Computed values

At the PBEsol level, orthorhombic Ga2InP2As [Pmm2] shows a unit cell volume of 271.6 Å³ and a number of atoms in the cell of 12.

At the PBEsol level, Ga6IrTeSe [P-6] shows a unit cell volume of 176.4 Å³ and a number of atoms in the cell of 9.

According to TM, cubic Ta2WRu [F-43m] has a unit cell volume (Z = 4) of 257.7 Å³.

According to r2SCAN, orthorhombic CsK2PuO5 [Immm] has a unit cell volume (18 atoms) of 342.2 Å³.

At the rSCAN level, hexagonal-diamond Ge [P63/mmc] shows a unit cell volume of 91.36 Å³ and a number of atoms in the cell of 4.

According to r2SCAN, cubic TiPtAl2 [Fm-3m] has a unit cell volume of 238.8 Å³, a number of atoms in the cell of 16 and a volume per atom of 14.93 Å³.

According to PBE, B2 CoAl has a unit cell volume of 23.17 Å³ and a number of atoms in the cell of 2.

According to r²SCAN-L, monoclinic ICl [P21/c] has a unit cell volume (Z = 8) of 587.0 Å³.

At the r2SCAN level, orthorhombic Pd6Cu5Ge [Immm] shows a unit cell volume of 321.4 Å³, a number of atoms in the cell of 24 and a volume per atom of 13.39 Å³.

According to r2SCAN, Pr2O2Se [P-3m1] has a unit cell volume of 100.5 Å³ and a number of formula units Z of 1.

At the PBE level, cubic YTi3N4 [Pm-3m] shows a unit cell volume (Z = 1) of 87.18 Å³.

According to PBEsol, HfZrNbN3 [P3m1] has a unit cell volume (6 atoms) of 67.13 Å³.